Task: estimate the LAK result for Zn$_{41}$Sr$_{21}$Si$_3$P$_{40}$ (P1).
Answer: volume of the conventional unit cell (105 atoms) 2228 Å³

Task: estimate the MS0 result for Sc$_3$As$_2$S (Immm).
Answer: volume of the conventional unit cell (Z = 2) 237.4 Å³ and volume per atom 19.78 Å³